Calculated properties

crystal	symmetry	functional	result
K2CoO3	Cm	r2SCAN+rVV10	cell volume V (24 atoms) 419.3 Å³
Ba2ScRuO6	No. 225	MACE-MPA-0 (machine-learned potential)	cell volume V 557.5 Å³; number of atoms in the cell 40; volume per atom 13.94 Å³